First-principles data

1. MnTi2SbO8 (space group Cmmm): r2SCAN+U cell volume V (Z = 2) 259.9 Å³
2. wolfram: DFT (LDA) cell volume V (2 atoms) 30.96 Å³
3. IrPdSc₂ (space group #65): hybrid DFT (HSE06) cell volume V 137.8 Å³, number of formula units Z 2
4. antiperovskite Ba₃OSn (space group #221): LC-ωPBE cell volume V (5 atoms) 161.6 Å³
5. Cr₇Mo (space group #139): SCAN+rVV10 cell volume V (16 atoms) 187.0 Å³
6. GaN₈Sc₇ (space group #10): PET-OMat-S (machine-learned potential) cell volume V 181.5 Å³, number of formula units Z 1
7. CoGaSc₂ (space group #123): DFT-PBEsol cell volume V 65.96 Å³, number of atoms in the cell 4
8. CZGeS (space group #40): DFT (r2SCAN) cell volume V (Z = 4) 603.4 Å³, volume per atom 18.86 Å³